{"formula": "4H-SiC", "sg": "P63mc", "case": "Ga–C complex (Ga_Si–C_i)", "xc": "DFT-r2SCAN", "remark": "at or just beyond a band edge in HSE06", "(3+/1+) transition level above the valence band [eV]": -0.51}
{"formula": "amorphous Na22.22Si22.22O55.56 (at.%)", "case": "Fe replacing Si, mean across sites", "xc": "DFT-HSE06", "remark": "this method failed its lab check; a learned potential made the glass; HSE06 spreads holes too much in silica", "(1+/0) donor level above the valence band [eV]": 0.73, "(1+/0) donor level below the conduction band [eV]": 4.49, "(0/1-) acceptor level above the valence band [eV]": 1.78, "(0/1-) acceptor level below the conduction band [eV]": 3.43, "(1-/2-) double acceptor level above the valence band [eV]": 4.46, "(1-/2-) double acceptor level below the conduction band [eV]": 0.76}
{"formula": "rhombohedral Y6TeO12", "sg": "R-3", "case": "Cl replacing O, crystallographic site 18f, atomic coordinates (0.04, 0.18, 0.89)", "xc": "DFT-HSE06", "(1+/1-) transition level above the valence band [eV]": 3.00, "(1+/1-) transition level below the conduction band [eV]": 1.75}
{"formula": "orthorhombic BaAl4S7", "sg": "Pmn21", "case": "N replacing S, Wyckoff 4b, (x, y, z) = (0.25, 0.17, 0.03)", "xc": "r2SCAN with HSE06 band edges", "remark": "further charges may be stable", "(0/1-) acceptor level above the valence band [eV]": 0.97, "(0/1-) acceptor level below the conduction band [eV]": 3.18}
{"formula": "rhombohedral AgTaO3", "sg": "R-3c", "case": "H at an interstitial site", "xc": "DFT-HSE06", "(1+/0) donor level above the valence band [eV]": 3.37, "(1+/0) donor level below the conduction band [eV]": 0.00}
{"formula": "Cu6NbVTe8", "sg": "P-42m", "case": "N on Te's site, site 4n at 0.25 0.25 0.37", "xc": "r2SCAN+rVV10 with HSE06 band edges", "(0/1-) acceptor level above the valence band [eV]": 0.09, "(0/1-) acceptor level below the conduction band [eV]": 1.26}
{"formula": "MgZnTe2", "sg": "I-42d", "case": "Al on Mg's site", "xc": "DD-RSH-CAM", "(1+/1-) transition level above the valence band [eV]": 2.76, "(1+/1-) transition level below the conduction band [eV]": 0.60}
{"formula": "ZnO", "case": "Si–Si complex (Si_Zn–Si_Zn)", "xc": "DFT-r2SCAN", "remark": "Si_Zn–Si_Zn(+4) may not be converged; at or just beyond a band edge in HSE06", "(4+/2+) transition level above the valence band [eV]": 1.56}
{"formula": "wurtzite-stannite Cu2ZnGeS4", "sg": "Pmn21", "case": "vacancy on the Cu sublattice", "xc": "r2SCAN with HSE06 band edges", "(0/1-) acceptor level above the valence band [eV]": 0.09, "(0/1-) acceptor level below the conduction band [eV]": 1.68}
{"formula": "rhombohedral HgCdSeS", "sg": "R3m", "case": "H at an interstitial site", "xc": "DFT-HSE06", "(1+/0) donor level above the valence band [eV]": 0.69, "(1+/0) donor level below the conduction band [eV]": 0.00}
{"formula": "tetragonal Sr3GeO5", "sg": "P4/ncc", "case": "N replacing O, on the 16g position, fractional coordinates 0.08, 0.66, 0.4", "xc": "r2SCAN with HSE06 band edges", "(1+/0) donor level above the valence band [eV]": 0.73, "(1+/0) donor level below the conduction band [eV]": 3.89, "(0/1-) acceptor level above the valence band [eV]": 1.47, "(0/1-) acceptor level below the conduction band [eV]": 3.15}
{"formula": "rock-salt BaO", "sg": "Fm-3m", "case": "C on O's site", "xc": "DFT-HSE06", "remark": "further charges may be stable", "(0/1-) acceptor level above the valence band [eV]": 2.77, "(0/1-) acceptor level below the conduction band [eV]": 0.55}
{"formula": "orthorhombic YVO4", "sg": "Cmcm", "case": "Zr replacing Y", "xc": "DFT-HSE06", "remark": "further charges may be stable", "(1+/0) donor level above the valence band [eV]": 3.79, "(1+/0) donor level below the conduction band [eV]": 1.09}
{"formula": "KSb", "sg": "P21/c", "case": "Sb vacancy, site 4e at 0.32 0.6 0.29", "xc": "DD-RSH-CAM", "(1+/1-) transition level above the valence band [eV]": 1.07}
{"formula": "β-Ga2O3", "sg": "C2/m", "case": "interstitial O", "xc": "r2SCAN with HSE06 band edges", "(1+/0) donor level above the valence band [eV]": 1.36, "(1+/0) donor level below the conduction band [eV]": 2.82, "(0/1-) acceptor level above the valence band [eV]": 3.12, "(0/1-) acceptor level below the conduction band [eV]": 1.06}
{"formula": "tetragonal MgCd2ZnSe4", "sg": "I-4", "case": "vacancy on the Se sublattice", "xc": "DD-RSH-CAM", "remark": "further charges may be stable", "(2+/0) transition level above the valence band [eV]": 1.66, "(2+/0) transition level below the conduction band [eV]": 1.19}